First-principles data

r2SCAN+SOC gives valence-band holes in inverse spinel Zn$_{2}$SnO$_{4}$ (Imma) a S at carrier concentration 1e+18 cm⁻³ and T = 600 K of 774 μV/K, a S at carrier concentration 1e+19 cm⁻³ and T = 600 K of 576 μV/K, a S at carrier concentration 1e+20 cm⁻³ and T = 600 K of 378 μV/K and a S at carrier concentration 1e+21 cm⁻³ and T = 600 K of 176 μV/K.

r2SCAN+SOC gives valence-band holes in SrPt$_{4}$P$_{6}$ (C2/c) (remark: The undoped crystal's own electrons and holes change the coefficient by 10 μV/K or more up to 10¹⁸ per cm³ at 600 K and up to 10¹⁹ at 900 K, and the second set's often at heavier doping and lower temperature too. Those values, of which some even have their sign reversed, hang on the gap, and on giving electrons and holes the same relaxation time. r2SCAN usually makes a gap too narrow. HSE06 gives these bands a gap of 0.84 eV) a S at carrier concentration 1e+18 cm⁻³ and T = 600 K of 485 μV/K, a S at carrier concentration 1e+19 cm⁻³ and T = 600 K of 453 μV/K, a S at carrier concentration 1e+20 cm⁻³ and T = 600 K of 260 μV/K and a S at carrier concentration 1e+21 cm⁻³ and T = 600 K of 91 μV/K.

HSE06+SOC predicts that electrons in Ag4SnP10 (R3m) has a S at carrier concentration 1e+18 cm⁻³ and T = 600 K of -39 μV/K, a S at carrier concentration 1e+19 cm⁻³ and T = 600 K of -94 μV/K and a S at carrier concentration 1e+20 cm⁻³ and T = 600 K of -59 μV/K.

HSE06+SOC predicts that electrons in the conduction band of CsCu$_{2}$Br$_{3}$ (Cmcm) has a S at carrier concentration 1e+18 cm⁻³ and T = 600 K of -443 μV/K, a S at carrier concentration 1e+19 cm⁻³ and T = 600 K of -250 μV/K and a S at carrier concentration 1e+20 cm⁻³ and T = 600 K of -92 μV/K.

HSE06+SOC predicts that electrons in the conduction band of RbAuF$_{6}$ (R$\bar{3}$) (remark: The electrons are so heavy that they may hop rather than move in bands, which the calculation assumes) has a S at carrier concentration 1e+18 cm⁻³ and T = 600 K of -871 μV/K, a S at carrier concentration 1e+19 cm⁻³ and T = 600 K of -672 μV/K, a S at carrier concentration 1e+20 cm⁻³ and T = 600 K of -474 μV/K and a S at carrier concentration 1e+21 cm⁻³ and T = 600 K of -274 μV/K.

r2SCAN+SOC gives electrons in SrP2 (P21/c) (remark: The undoped crystal's own electrons and holes change the coefficient by 10 μV/K or more up to 10¹⁸ per cm³ at 900 K, and the second set's often at heavier doping and lower temperature too. Those values hang on the gap, and on giving electrons and holes the same relaxation time. r2SCAN usually makes a gap too narrow. HSE06 gives these bands a gap of 1.44 eV) a S at carrier concentration 1e+18 cm⁻³ and T = 600 K of -550 μV/K, a S at carrier concentration 1e+19 cm⁻³ and T = 600 K of -354 μV/K, a S at carrier concentration 1e+20 cm⁻³ and T = 600 K of -183 μV/K and a S at carrier concentration 1e+21 cm⁻³ and T = 600 K of -90 μV/K.

HSE06+SOC gives electrons in the conduction band of AgNbO$_{3}$ (Cmcm) a S at carrier concentration 1e+18 cm⁻³ and T = 600 K of -636 μV/K, a S at carrier concentration 1e+19 cm⁻³ and T = 600 K of -440 μV/K, a S at carrier concentration 1e+20 cm⁻³ and T = 600 K of -256 μV/K and a S at carrier concentration 1e+21 cm⁻³ and T = 600 K of -107 μV/K.

HSE06+SOC gives valence-band holes in Ag$_{2}$Al$_{2}$TeS$_{3}$ (C2) a S at carrier concentration 1e+18 cm⁻³ and T = 600 K of 782 μV/K, a S at carrier concentration 1e+19 cm⁻³ and T = 600 K of 584 μV/K, a S at carrier concentration 1e+20 cm⁻³ and T = 600 K of 386 μV/K and a S at carrier concentration 1e+21 cm⁻³ and T = 600 K of 188 μV/K.

r2SCAN+SOC predicts that holes in chalcopyrite ZnSiP2 (I-42d) has a S at carrier concentration 1e+18 cm⁻³ and T = 600 K of 624 μV/K, a S at carrier concentration 1e+19 cm⁻³ and T = 600 K of 428 μV/K, a S at carrier concentration 1e+20 cm⁻³ and T = 600 K of 247 μV/K and a S at carrier concentration 1e+21 cm⁻³ and T = 600 K of 102 μV/K.

r2SCAN+SOC predicts that electrons in Ag2In2Se3S (C2) (remark: The undoped crystal's own electrons and holes change the coefficient by 10 μV/K or more up to 10¹⁸ per cm³ at 900 K, and the second set's often at heavier doping and lower temperature too. Those values hang on the gap, and on giving electrons and holes the same relaxation time. r2SCAN usually makes a gap too narrow. HSE06 gives these bands a gap of 1.15 eV) has a S at carrier concentration 1e+18 cm⁻³ and T = 600 K of -300 μV/K, a S at carrier concentration 1e+19 cm⁻³ and T = 600 K of -132 μV/K and a S at carrier concentration 1e+20 cm⁻³ and T = 600 K of -45 μV/K.

r2SCAN+SOC gives valence-band holes in Sn$_{2}$IF$_{3}$ (Cmcm) a S at carrier concentration 1e+18 cm⁻³ and T = 600 K of 600 μV/K, a S at carrier concentration 1e+19 cm⁻³ and T = 600 K of 404 μV/K, a S at carrier concentration 1e+20 cm⁻³ and T = 600 K of 228 μV/K and a S at carrier concentration 1e+21 cm⁻³ and T = 600 K of 132 μV/K.

r2SCAN+SOC gives valence-band holes in BaTiO$_{3}$ (P2$_{1}$/m) a S at carrier concentration 1e+18 cm⁻³ and T = 600 K of 757 μV/K, a S at carrier concentration 1e+19 cm⁻³ and T = 600 K of 559 μV/K, a S at carrier concentration 1e+20 cm⁻³ and T = 600 K of 362 μV/K and a S at carrier concentration 1e+21 cm⁻³ and T = 600 K of 176 μV/K.

r2SCAN+SOC predicts that electrons in the conduction band of BaLa$_{2}$MgO$_{5}$ (Immm) has a S at carrier concentration 1e+18 cm⁻³ and T = 600 K of -595 μV/K, a S at carrier concentration 1e+19 cm⁻³ and T = 600 K of -398 μV/K, a S at carrier concentration 1e+20 cm⁻³ and T = 600 K of -211 μV/K and a S at carrier concentration 1e+21 cm⁻³ and T = 600 K of -76 μV/K.

r2SCAN+SOC gives electrons in the conduction band of ordered Ga$_{0.25}$Al$_{0.75}$As (P$\bar{4}$3m) a S at carrier concentration 1e+18 cm⁻³ and T = 600 K of -386 μV/K, a S at carrier concentration 1e+19 cm⁻³ and T = 600 K of -213 μV/K and a S at carrier concentration 1e+20 cm⁻³ and T = 600 K of -132 μV/K.

HSE06+SOC gives electrons in Bi3InO7 (C2221) a S at carrier concentration 1e+18 cm⁻³ and T = 600 K of -118 μV/K, a S at carrier concentration 1e+19 cm⁻³ and T = 600 K of -212 μV/K, a S at carrier concentration 1e+20 cm⁻³ and T = 600 K of -322 μV/K and a S at carrier concentration 1e+21 cm⁻³ and T = 600 K of -142 μV/K.

HSE06+SOC predicts that valence-band holes in Ba$_{5}$P$_{2}$O$_{2}$ (Ima2) has a S at carrier concentration 1e+18 cm⁻³ and T = 600 K of 705 μV/K, a S at carrier concentration 1e+19 cm⁻³ and T = 600 K of 507 μV/K, a S at carrier concentration 1e+20 cm⁻³ and T = 600 K of 309 μV/K and a S at carrier concentration 1e+21 cm⁻³ and T = 600 K of 120 μV/K.

r2SCAN+SOC predicts that electrons in Sn3O4 (P21/c) has a S at carrier concentration 1e+18 cm⁻³ and T = 600 K of -582 μV/K, a S at carrier concentration 1e+19 cm⁻³ and T = 600 K of -385 μV/K, a S at carrier concentration 1e+20 cm⁻³ and T = 600 K of -194 μV/K and a S at carrier concentration 1e+21 cm⁻³ and T = 600 K of -53 μV/K.

r2SCAN+SOC gives valence-band holes in As$_{2}$S$_{5}$ (Fdd2) a S at carrier concentration 1e+18 cm⁻³ and T = 600 K of 714 μV/K, a S at carrier concentration 1e+19 cm⁻³ and T = 600 K of 516 μV/K, a S at carrier concentration 1e+20 cm⁻³ and T = 600 K of 319 μV/K and a S at carrier concentration 1e+21 cm⁻³ and T = 600 K of 136 μV/K.

r2SCAN+SOC predicts that electrons in the conduction band of η-TiNi$_{3}$ (remark: The undoped crystal's own electrons and holes change the coefficient by 10 μV/K or more up to 10²¹ per cm³ at 300 K, up to 10²¹ at 600 K and up to 10²¹ at 900 K, and the second set's often at heavier doping and lower temperature too. Those values, of which some even have their sign reversed, hang on the overlap, and on giving electrons and holes the same relaxation time) has a S at carrier concentration 1e+18 cm⁻³ and T = 600 K of 2 μV/K, a S at carrier concentration 1e+19 cm⁻³ and T = 600 K of 2 μV/K and a S at carrier concentration 1e+21 cm⁻³ and T = 600 K of -2 μV/K.

r2SCAN+SOC predicts that valence-band holes in KErS$_{2}$ (R$\bar{3}$m) has a S at carrier concentration 1e+18 cm⁻³ and T = 600 K of 628 μV/K, a S at carrier concentration 1e+19 cm⁻³ and T = 600 K of 432 μV/K, a S at carrier concentration 1e+20 cm⁻³ and T = 600 K of 246 μV/K and a S at carrier concentration 1e+21 cm⁻³ and T = 600 K of 99 μV/K.

r2SCAN+SOC gives p-type conduction in SnBaSi2O6 (Cmcm) (remark: The holes are so heavy that they may hop rather than move in bands, which the calculation assumes) a S at carrier concentration 1e+18 cm⁻³ and T = 600 K of 813 μV/K, a S at carrier concentration 1e+19 cm⁻³ and T = 600 K of 614 μV/K, a S at carrier concentration 1e+20 cm⁻³ and T = 600 K of 416 μV/K and a S at carrier concentration 1e+21 cm⁻³ and T = 600 K of 215 μV/K.

HSE06 predicts that valence-band holes in TbOCl (P4/nmm) has a S at carrier concentration 1e+18 cm⁻³ and T = 600 K of 794 μV/K, a S at carrier concentration 1e+19 cm⁻³ and T = 600 K of 596 μV/K, a S at carrier concentration 1e+20 cm⁻³ and T = 600 K of 399 μV/K and a S at carrier concentration 1e+21 cm⁻³ and T = 600 K of 216 μV/K.

r2SCAN+SOC predicts that valence-band holes in alpha-CaF$_{2}$ has a S at carrier concentration 1e+18 cm⁻³ and T = 600 K of 852 μV/K, a S at carrier concentration 1e+19 cm⁻³ and T = 600 K of 654 μV/K, a S at carrier concentration 1e+20 cm⁻³ and T = 600 K of 457 μV/K and a S at carrier concentration 1e+21 cm⁻³ and T = 600 K of 264 μV/K.

r2SCAN+SOC gives electrons in the conduction band of Sr$_{2}$WO$_{5}$ (Pnma) a S at carrier concentration 1e+18 cm⁻³ and T = 600 K of -726 μV/K, a S at carrier concentration 1e+19 cm⁻³ and T = 600 K of -528 μV/K, a S at carrier concentration 1e+20 cm⁻³ and T = 600 K of -329 μV/K and a S at carrier concentration 1e+21 cm⁻³ and T = 600 K of -123 μV/K.